{"formula": "NiAuAl4 intermetallic", "sg": "P4/mmm", "xc": "DFT (r2SCAN)", "3d-projected electron count per Ni site in the occupied bands": 8.9, "occupied Ni 3d band center relative to the Fermi level [eV]": -2.43, "5d-projected electron count per Au site in the occupied bands": 9.5, "occupied Au 5d band center relative to the Fermi level [eV]": -6.04, "3p-projected electron count per Al site in the occupied bands": 2.2, "occupied Al 3p band center relative to the Fermi level [eV]": -3.61}
{"formula": "NH4InI4", "sg": "I41/a", "xc": "r2SCAN+rVV10", "5p-projected electron count per In site in the occupied bands": 1.6, "VBM-referenced center of mass of the occupied In 5p partial DOS [eV]": -4.71, "5p-projected electron count per I site in the occupied bands": 5.3, "VBM-referenced center of mass of the occupied I 5p partial DOS [eV]": -1.20}
{"formula": "LaNi3", "sg": "R-3m", "xc": "DFT (r2SCAN)", "5d-projected electron count per La site in the occupied bands": 2.3, "occupied La 5d band center relative to the Fermi level [eV]": -2.63, "4f-projected electron count per La site in the occupied bands": 0.2, "occupied La 4f band center relative to the Fermi level [eV]": -1.89, "3d-projected electron count per Ni site in the occupied bands": 8.8, "occupied Ni 3d band center relative to the Fermi level [eV]": -1.93}
{"formula": "ytterbium mercury oxide YbHgO2", "sg": "R-3m", "xc": "DFT (r2SCAN)", "2p-projected electron count per O site in the occupied bands": 5.0, "occupied O 2p band center relative to the Fermi level [eV]": -3.66}
{"formula": "TbCu4In", "sg": "F-43m", "xc": "DFT (r2SCAN)", "5p-projected electron count per In site in the occupied bands": 2.8, "occupied In 5p band center relative to the Fermi level [eV]": -2.80}
{"formula": "InNb4O5F", "sg": "P4/mmm", "xc": "DFT (r2SCAN)", "5s-projected electron count per In site in the occupied bands": 1.8, "occupied In 5s band center relative to the Fermi level [eV]": -3.27, "5p-projected electron count per In site in the occupied bands": 0.5, "occupied In 5p band center relative to the Fermi level [eV]": -6.15, "4d-projected electron count per Nb site in the occupied bands": 3.4, "occupied Nb 4d band center relative to the Fermi level [eV]": -3.47}
{"formula": "Pt3Cu2Zn", "sg": "P-3m1", "xc": "DFT (r2SCAN)", "5d-projected electron count per Pt site in the occupied bands": 9.3, "occupied Pt 5d band center relative to the Fermi level [eV]": -2.95, "3d-projected electron count per Cu site in the occupied bands": 9.7, "occupied Cu 3d band center relative to the Fermi level [eV]": -2.28, "3d-projected electron count per Zn site in the occupied bands": 10, "occupied Zn 3d band center relative to the Fermi level [eV]": -7.04}
{"formula": "barium holmium tungsten oxide Ba3Ho2WO9", "sg": "P-3m1", "xc": "DFT (r2SCAN)", "5p-projected electron count per Ba site in the occupied bands": 5.9, "VBM-referenced center of mass of the occupied Ba 5p partial DOS [eV]": -11.10, "5d-projected electron count per Ho site in the occupied bands": 1.4, "VBM-referenced center of mass of the occupied Ho 5d partial DOS [eV]": -2.25, "5d-projected electron count per W site in the occupied bands": 3.1, "VBM-referenced center of mass of the occupied W 5d partial DOS [eV]": -4.39}
{"formula": "TaWTe4", "sg": "Cm", "xc": "r2SCAN+rVV10", "5d-projected electron count per Ta site in the occupied bands": 4.1, "occupied Ta 5d band center relative to the Fermi level [eV]": -2.41, "5d-projected electron count per W site in the occupied bands": 5.1, "occupied W 5d band center relative to the Fermi level [eV]": -2.46, "5s-projected electron count per Te site in the occupied bands": 1.8, "occupied Te 5s band center relative to the Fermi level [eV]": -11.36}
{"formula": "Sr2PdZn5 intermetallic", "sg": "Cmcm", "xc": "DFT (r2SCAN)", "4d-projected electron count per Pd site in the occupied bands": 9.7, "occupied Pd 4d band center relative to the Fermi level [eV]": -2.75, "3d-projected electron count per Zn site in the occupied bands": 10, "occupied Zn 3d band center relative to the Fermi level [eV]": -7.41}
{"formula": "Ti3TaIn2", "sg": "P4/mmm", "xc": "DFT (r2SCAN)", "3d-projected electron count per Ti site in the occupied bands": 2.9, "occupied Ti 3d band center relative to the Fermi level [eV]": -1.30, "5d-projected electron count per Ta site in the occupied bands": 4.2, "occupied Ta 5d band center relative to the Fermi level [eV]": -1.49, "5s-projected electron count per In site in the occupied bands": 1.1, "occupied In 5s band center relative to the Fermi level [eV]": -6.19}
{"formula": "LaCoSn2Bi intermetallic", "sg": "P4/mmm", "xc": "r2SCAN+rVV10", "5s-projected electron count per Sn site in the occupied bands": 1.5, "occupied Sn 5s band center relative to the Fermi level [eV]": -7.73, "5p-projected electron count per Sn site in the occupied bands": 2.4, "occupied Sn 5p band center relative to the Fermi level [eV]": -3.30, "6s-projected electron count per Bi site in the occupied bands": 1.7, "occupied Bi 6s band center relative to the Fermi level [eV]": -10.87}
{"formula": "BaBi2F11", "sg": "Ibam", "xc": "DFT (r2SCAN)", "5p-projected electron count per Ba site in the occupied bands": 5.9, "occupied Ba 5p band center relative to the Fermi level [eV]": -10.15, "6s-projected electron count per Bi site in the occupied bands": 1.2, "occupied Bi 6s band center relative to the Fermi level [eV]": -9.27, "6p-projected electron count per Bi site in the occupied bands": 0.8, "occupied Bi 6p band center relative to the Fermi level [eV]": -5.42}
{"formula": "rubidium zinc vanadium fluoride Rb3Zn2VF9", "sg": "P-3m1", "xc": "r2SCAN+U", "2p-projected electron count per F site in the occupied bands": 5.8, "VBM-referenced center of mass of the occupied F 2p partial DOS [eV]": -5.73}
{"formula": "Na2MnI2Br2", "sg": "Cmmm", "xc": "r2SCAN+U+rVV10", "3d-projected electron count per Mn site in the occupied bands": 5.2, "VBM-referenced center of mass of the occupied Mn 3d partial DOS [eV]": -3.83, "5p-projected electron count per I site in the occupied bands": 5.6, "VBM-referenced center of mass of the occupied I 5p partial DOS [eV]": -1.79, "4p-projected electron count per Br site in the occupied bands": 5.7, "VBM-referenced center of mass of the occupied Br 4p partial DOS [eV]": -2.41}
{"formula": "NaScB2O5", "sg": "P21/c", "xc": "DFT (r2SCAN)", "3d-projected electron count per Sc site in the occupied bands": 1.1, "VBM-referenced center of mass of the occupied Sc 3d partial DOS [eV]": -2.68, "2p-projected electron count per B site in the occupied bands": 1.1, "VBM-referenced center of mass of the occupied B 2p partial DOS [eV]": -4.15, "2p-projected electron count per O site in the occupied bands": 5.0, "VBM-referenced center of mass of the occupied O 2p partial DOS [eV]": -2.39}
{"formula": "SrCu2Zn5 intermetallic", "sg": "Immm", "xc": "DFT (r2SCAN)", "3d-projected electron count per Cu site in the occupied bands": 9.8, "occupied Cu 3d band center relative to the Fermi level [eV]": -3.30, "3d-projected electron count per Zn site in the occupied bands": 10, "occupied Zn 3d band center relative to the Fermi level [eV]": -7.38}
{"formula": "Ca7Ge2NbN9", "sg": "P21/m", "xc": "DFT (r2SCAN)", "2p-projected electron count per N site in the occupied bands": 4.5, "VBM-referenced center of mass of the occupied N 2p partial DOS [eV]": -1.68}
{"formula": "YBiFe6(BO3)8", "sg": "P2", "xc": "r2SCAN+U", "3d-projected electron count per Fe site in the occupied bands": 5.6, "VBM-referenced center of mass of the occupied Fe 3d partial DOS [eV]": -5.94, "2p-projected electron count per B site in the occupied bands": 1.0, "VBM-referenced center of mass of the occupied B 2p partial DOS [eV]": -4.91, "2p-projected electron count per O site in the occupied bands": 5.0, "VBM-referenced center of mass of the occupied O 2p partial DOS [eV]": -3.28}
{"formula": "sodium erbium bismuth sulfide Na3Er2BiS6", "sg": "C2/m", "xc": "DFT (r2SCAN)", "5d-projected electron count per Er site in the occupied bands": 1.8, "6s-projected electron count per Bi site in the occupied bands": 2.0, "VBM-referenced center of mass of the occupied Bi 6s partial DOS [eV]": -9.35, "6p-projected electron count per Bi site in the occupied bands": 2.1, "3p-projected electron count per S site in the occupied bands": 4.9, "VBM-referenced center of mass of the occupied S 3p partial DOS [eV]": -1.74}
{"formula": "RbRa4F10", "sg": "I4/mmm", "xc": "DFT (r2SCAN)", "4p-projected electron count per Rb site in the occupied bands": 6.0, "occupied Rb 4p band center relative to the Fermi level [eV]": -6.26, "2p-projected electron count per F site in the occupied bands": 5.8, "occupied F 2p band center relative to the Fermi level [eV]": -0.78}
{"formula": "CaTa2F11", "sg": "Ibam", "xc": "DFT (r2SCAN)", "5d-projected electron count per Ta site in the occupied bands": 2.2, "occupied Ta 5d band center relative to the Fermi level [eV]": -8.15, "2p-projected electron count per F site in the occupied bands": 5.6, "occupied F 2p band center relative to the Fermi level [eV]": -7.67}
{"formula": "HfFePt2 intermetallic", "sg": "I4/mmm", "xc": "DFT (r2SCAN)", "5d-projected electron count per Hf site in the occupied bands": 3.1, "occupied Hf 5d band center relative to the Fermi level [eV]": -3.30, "3d-projected electron count per Fe site in the occupied bands": 6.6, "occupied Fe 3d band center relative to the Fermi level [eV]": -2.91, "5d-projected electron count per Pt site in the occupied bands": 8.9, "occupied Pt 5d band center relative to the Fermi level [eV]": -4.02}
{"formula": "Ag2Ga5Al4 intermetallic", "sg": "C2/m", "xc": "DFT (r2SCAN)", "4d-projected electron count per Ag site in the occupied bands": 9.7, "occupied Ag 4d band center relative to the Fermi level [eV]": -5.56, "4s-projected electron count per Ga site in the occupied bands": 1.2, "occupied Ga 4s band center relative to the Fermi level [eV]": -5.50, "4p-projected electron count per Ga site in the occupied bands": 1.9, "occupied Ga 4p band center relative to the Fermi level [eV]": -4.18}
{"formula": "Mg6InSn2", "sg": "Immm", "xc": "DFT (r2SCAN)", "5p-projected electron count per Sn site in the occupied bands": 3.7, "occupied Sn 5p band center relative to the Fermi level [eV]": -3.07}
{"formula": "scandium cobalt silicide ScCo2Si4", "sg": "Pnma", "xc": "DFT (r2SCAN)", "3d-projected electron count per Sc site in the occupied bands": 2.2, "occupied Sc 3d band center relative to the Fermi level [eV]": -2.90, "3d-projected electron count per Co site in the occupied bands": 8.1, "occupied Co 3d band center relative to the Fermi level [eV]": -2.31, "3p-projected electron count per Si site in the occupied bands": 2.8, "occupied Si 3p band center relative to the Fermi level [eV]": -4.52}
{"formula": "C4H10Cl4O2W", "sg": "Cc", "xc": "r2SCAN+rVV10", "5d-projected electron count per W site in the occupied bands": 3.9, "VBM-referenced center of mass of the occupied W 5d partial DOS [eV]": -3.43, "1s-projected electron count per H site in the occupied bands": 0.6, "VBM-referenced center of mass of the occupied H 1s partial DOS [eV]": -6.39, "2p-projected electron count per C site in the occupied bands": 2.8, "VBM-referenced center of mass of the occupied C 2p partial DOS [eV]": -6.85}
{"formula": "C15H13ClN2O3", "sg": "P-1", "xc": "r2SCAN+rVV10", "2p-projected electron count per C site in the occupied bands": 2.7, "VBM-referenced center of mass of the occupied C 2p partial DOS [eV]": -4.94, "1s-projected electron count per H site in the occupied bands": 0.6, "VBM-referenced center of mass of the occupied H 1s partial DOS [eV]": -6.03, "2p-projected electron count per O site in the occupied bands": 4.8, "VBM-referenced center of mass of the occupied O 2p partial DOS [eV]": -3.81}
{"formula": "Rb2PuSe3", "sg": "C2/m", "xc": "r2SCAN+rVV10", "4p-projected electron count per Rb site in the occupied bands": 6.0, "VBM-referenced center of mass of the occupied Rb 4p partial DOS [eV]": -10.41, "6d-projected electron count per Pu site in the occupied bands": 2.3, "5f-projected electron count per Pu site in the occupied bands": 5.1, "VBM-referenced center of mass of the occupied Pu 5f partial DOS [eV]": -1.22, "4p-projected electron count per Se site in the occupied bands": 4.7}
{"formula": "Heusler TmAg2In", "xc": "DFT (r2SCAN)", "5p-projected electron count per In site in the occupied bands": 2.7, "occupied In 5p band center relative to the Fermi level [eV]": -2.66}
{"formula": "BaSrCeZrO6", "sg": "P-1", "xc": "DFT (r2SCAN)", "4d-projected electron count per Zr site in the occupied bands": 1.8, "VBM-referenced center of mass of the occupied Zr 4d partial DOS [eV]": -2.38, "2p-projected electron count per O site in the occupied bands": 5.0, "VBM-referenced center of mass of the occupied O 2p partial DOS [eV]": -1.36}
{"formula": "ZnTi(SO4)3", "sg": "R3c", "xc": "DFT (r2SCAN)", "2p-projected electron count per O site in the occupied bands": 4.9, "VBM-referenced center of mass of the occupied O 2p partial DOS [eV]": -3.07}